r2SCAN with spin–orbit coupling predicts that MgAl6O10 (Cm) has a r²SCAN bandgap including SOC of 3.76 eV.